First-principles data

SrNiSO6 (space group P312) (ε_biax = +0.5% in the (0001) plane) was studied in HSE, where its ε_⊥ (normal to the (0001) plane) equals -0.361 %.